Simulation summary

Compound	Space group	Case	Functional	Remark	Surface energy σ [J/m2]
orthorhombic BaCuLaS3(101)	Pnma	outermost layer S, subsurface S	r2SCAN	-	0.60
Cu2CdSnSe2S2	C2	(100) surface	r2SCAN	may be polar	0.84
CaLa8Ir4	C2/m	(20-3) surface	r2SCAN	perhaps lowered by a distortion	0.59
monoclinic Rh2Sc5(111)	C2/c	-	r2SCAN	-	1.25
TlGa2I3	P21/m	(001) surface	r2SCAN+rVV10	-	0.27
VRe2O9	P4/ncc	(100) surface	r2SCAN+rVV10	-	0.39
tetragonal LiNiPtSb(100)	P4/nmm	NM calculation	PBEsol	-	0.89
rhombohedral GaS(0001)	R-3m	outermost layer S, subsurface Ga	r2SCAN+rVV10	-	0.13
tetragonal O5Sc2Sr3Te(001)	P4/mmm	outermost layer half a layer of Te, subsurface Sr	r2SCAN	-	0.67
tetragonal CdOSr3(201)	P4/mmm	-	r2SCAN+rVV10	-	0.71
orthorhombic Na2S2Zn(110)	Ibam	outermost layer Na, subsurface S	r2SCAN	-	0.48
hexagonal MnNb7Se14(0001)	P-6	-	r2SCAN+rVV10	-	0.22
cubic As16Cd7In6Si4(321)	I-43m	-	r2SCAN+rVV10	perhaps lowered by a distortion	0.70
CaV3O8	C2/m	(101) surface	r2SCAN	-	0.48
AgMnF6	P-1	(10-1) surface	r2SCAN	-	0.35
tetragonal Al2LaPd2(103)	P4/nmm	outermost layer PdAl, subsurface PdAl and 2 La	r2SCAN	-	1.22